First-principles data

| Formula | Space group | System | Theory | Computed band-gap energy [eV] |
|---|---|---|---|---|
| BaGa2Se4 | Cccm | - | HSE06 | 2.88 |
| Y2Se3 | R-3c, no. 167 | with the lattice vectors of La2Se3 | B3PW91 | 3.29 |
| PtYSiGe | Amm2, no. 38 | 1:1 superlattice | vdW-DF-cx | 0.00 |
| Ag2CaSrP2 | P-3m1, no. 164 | - | TM | 0.25 |